orthorhombic Y3Pd4As4 in Immm, #71 by the RPA on formation and cohesion (on r2SCAN's orbitals) => E_coh (RPA) 4.62 eV/atom
Ti3AlN in Cmcm by the RPA on formation and cohesion (on r2SCAN's orbitals) => E_coh (RPA) 5.34 eV/atom
tetragonal Mn3Ga in I4/mmm, #139 by the RPA on formation and cohesion (on r2SCAN's orbitals) => E_coh (RPA) 2.67 eV/atom